* BaCl₂ (R3̄m): r2SCAN+rVV10 ρ 2.79 g/cm³, formation energy ΔEcp relative to the most competing phases 204 meV/atom, cohesive energy per atom 4.44 eV per atom; vs measured: BaCl2 (Pnma): density 3917 kg/m³, or 3.917 g/cm³, cohesive energy 1282 kJ/mol (298 K, standard enthalpy of atomisation)
* Ga5AlN2Sb4 (P3m1): DFT-HSE06 theoretical VBM–CBM gap 0.00 eV